Within optB88-vdW, In$_2$NP (P$\bar{6}$m2, No. 187) is found to have a volume of the conventional unit cell (4 atoms) of 102.9 Å³ and a volume per atom of 25.72 Å³.
Ru$_4$SbTe$_7$ (Pm, No. 6) was studied in vdW-DF-cx, where its volume of the conventional unit cell (Z = 1) equals 272.2 Å³.
Within PBE+D3(BJ), Sc4Se3Te3 (P2/m) is found to have a volume of the conventional unit cell of 257.4 Å³, a number of formula units Z of 1 and a volume per atom of 25.74 Å³.
TaNbCo$_6$ intermetallic (P4/mmm, No. 123) was studied in PET-OMAD-S (machine-learned potential), where its volume of the conventional unit cell (8 atoms) equals 92.42 Å³ and its volume per atom equals 11.55 Å³.
Within DFT (PBEsol), 3R-silver indium oxide is found to have a volume of the conventional unit cell (hexagonal axes) of 174.9 Å³ and a number of formula units Z of 3.
Within DFT (PBEsol), BaBePH (P3m1) is found to have a volume of the conventional unit cell (4 atoms) of 67.34 Å³.
indium gallium aluminum nitride (In$_2$GaAlN$_4$) (Cm, No. 8) was studied in PET-OMat-S (machine-learned potential), where its volume of the conventional unit cell equals 215.7 Å³, its number of atoms in the cell equals 16 and its volume per atom equals 13.48 Å³.
Within DFT (PBE), Cs2PtCl3Br3 (R3m) is found to have a volume of the conventional unit cell (hexagonal axes, Z = 3) of 957.3 Å³.
Within DFT (r2SCAN), Ca2Fe2Ni15 (R-3m) is found to have a volume of the conventional unit cell (hexagonal axes) of 712.5 Å³, a number of formula units Z of 3 and a volume per atom of 12.50 Å³.
TaNbIr$_6$ intermetallic (P$\bar{6}$m2, No. 187) was studied in DFT (r2SCAN), where its volume of the conventional unit cell equals 119.0 Å³ and its number of atoms in the cell equals 8.
SnPbFeTaO$_6$ (F$\bar{4}$3m, No. 216) was studied in DFT (PBEsol) (remark: not the ground state), where its volume of the conventional unit cell equals 503.7 Å³, its number of atoms in the cell equals 40 and its volume per atom equals 12.59 Å³.
Within DFT (r2SCAN), lanthanum platinum silicide (La$_2$PtSi$_3$) (Pmm2, No. 25) is found to have a volume of the conventional unit cell of 132.1 Å³ and a number of atoms in the cell of 6.
Within r2SCAN+D3(BJ), In$_5$As$_4$P (Imm2, No. 44) is found to have a volume of the conventional unit cell of 550.5 Å³ and a number of atoms in the cell of 20.
Within PBEsol+U, cubic strontium molybdenum trioxide is found to have a volume of the conventional unit cell (5 atoms) of 62.32 Å³ and a volume per atom of 12.46 Å³.
Within DFT (PBEsol), hafnium tungsten oxide (HfWO$_5$) (I4mm, No. 107) is found to have a volume of the conventional unit cell (14 atoms) of 268.5 Å³ and a volume per atom of 19.18 Å³.
Within DFT (r2SCAN), barium lanthanum zinc silicide (BaLaZn$_2$Si$_2$) (P$\bar{3}$m1, No. 164) is found to have a volume of the conventional unit cell of 147.8 Å³, a number of formula units Z of 1 and a volume per atom of 24.63 Å³.
Within DFT (r2SCAN), V$_5$Mo$_2$ intermetallic (C2/m, No. 12) is found to have a volume of the conventional unit cell (14 atoms) of 194.4 Å³.
VNbCN (P3m1, No. 156) was studied in PET-MAD-S 1.6 (machine-learned potential), where its volume of the conventional unit cell equals 39.43 Å³, its number of atoms in the cell equals 4 and its volume per atom equals 9.858 Å³.
Within DFT (r2SCAN), LaBiAl2S6 (Pmn21) is found to have a volume of the conventional unit cell of 453.4 Å³ and a number of atoms in the cell of 20.
Within r2SCAN+rVV10, cesium cadmium sulfide (Cs$_2$Cd$_2$S$_3$) (C2/m, No. 12) is found to have a volume of the conventional unit cell of 431.5 Å³, a number of formula units Z of 2 and a volume per atom of 30.82 Å³.
Au$_2$Al intermetallic (C2/m, No. 12) was studied in DFT (PBEsol), where its volume of the conventional unit cell (12 atoms) equals 199.2 Å³.
Within DFT (PBEsol), Fe2ZnGa (I4/mmm) is found to have a volume of the conventional unit cell (16 atoms) of 196.9 Å³.
VCrFe intermetallic (P4/nmm, No. 129) was studied in DFT (PBEsol), where its volume of the conventional unit cell equals 68.90 Å³ and its number of atoms in the cell equals 6.
ZrPd$_2$Ga intermetallic (Fm$\bar{3}$m, No. 225) was studied in DFT (LDA), where its volume of the conventional unit cell equals 251.7 Å³ and its number of formula units Z equals 4.